DFT results

With r2SCAN+rVV10, we obtain for Ac<sub>2</sub>O<sub>2</sub>Se in P6<sub>3</sub>/mmc a conventional cell volume (20 atoms) of 458.8 Å³ and a volume per atom of 22.94 Å³.
Calculations on C<sub>16</sub>H<sub>17</sub>ClO<sub>6</sub> in C2 with r2SCAN+rVV10 yield a conventional cell volume (Z = 4) of 1490 Å³ and a volume per atom of 9.310 Å³.
With r²SCAN, we obtain for Hf<sub>2</sub>TiSb in I-4 a conventional cell volume (Z = 8) of 672.3 Å³.
With SevenNet-l3i5+D3(BJ) (machine-learned potential), we obtain for W<sub>2</sub>SSe<sub>3</sub> in P3m1 a conventional cell volume of 115.6 Å³ and a number of atoms in the cell of 6.
With r²SCAN, we obtain for manganese aluminum (MnAl) in Pm-3m (remark: doubtful) a conventional cell volume (Z = 1) of 27.71 Å³.
Calculations on Cs<sub>2</sub>RbFe<sub>3</sub>F<sub>9</sub> in R-3m with PBE+U yield a conventional cell volume (hexagonal axes) of 790.2 Å³ and a number of formula units Z of 3.
With r2SCAN+rVV10, we obtain for Li<sub>3</sub>SbTe<sub>3</sub> in P31m a conventional cell volume (Z = 1) of 242.8 Å³ and a volume per atom of 34.68 Å³.
Calculations on selenium (Se) in Pm-3m with WC yield a conventional cell volume of 21.72 Å³ and a number of atoms in the cell of 1.
Calculations on K2Mg2PSb in P4mm with vdW-DF-C09 yield a conventional cell volume (6 atoms) of 166.9 Å³.
With r2SCAN+D4, we obtain for Li<sub>3</sub>Rh in P-3m1 a conventional cell volume (12 atoms) of 166.0 Å³.
Calculations on Co<sub>2</sub>GeSi in P2<sub>1</sub> with LDA yield a conventional cell volume of 88.42 Å³ and a number of atoms in the cell of 8.
With r²SCAN, we obtain for InAlSb<sub>2</sub> in P2/m a conventional cell volume (4 atoms) of 106.0 Å³ and a volume per atom of 26.51 Å³.
With r²SCAN, we obtain for MnAl<sub>2</sub>Si in P4<sub>2</sub>/mnm a conventional cell volume (16 atoms) of 241.8 Å³ and a volume per atom of 15.11 Å³.
With PET-MAD-S 1.6 (machine-learned potential), we obtain for Sc<sub>2</sub>TaNbN<sub>4</sub> in P3m1 a conventional cell volume of 173.3 Å³, a number of formula units Z of 2 and a volume per atom of 10.83 Å³.
With RPBE, we obtain for ruthenium (Ru) in Fm-3m a conventional cell volume (4 atoms) of 56.00 Å³.
Calculations on Ta<sub>2</sub>SnTe<sub>6</sub> in C2/m with rVV10 yield a conventional cell volume of 542.7 Å³, a number of atoms in the cell of 18 and a volume per atom of 30.15 Å³.